Simulation summary

At the r2SCAN level, FeV2B2 in P4/mbm shows a ρ of 6.35 g/cm³, an energy relative to competing phases of 51 meV per atom, an energy of cohesion of 5.96 eV per atom and a DOS(EF) of 0.40 per eV per atom. At the r2SCAN level, NaK2P in R3m shows a ρ of 1.81 g/cm³, an energy relative to competing phases of 49 meV per atom and an energy of cohesion of 1.90 eV per atom. According to r2SCAN, a-Ti0.59Mo0.27Pd0.14 (remark: a learned potential made the glass) has a mass density of 6.982 g/cm³, an average coordination number of 12.655, an average bond distance of 2.883 Å and an energy of formation from the elements of -0.057 eV per atom. According to r²SCAN+rVV10, VZr3Se8 in C2/m has a ρ of 5.27 g/cm³.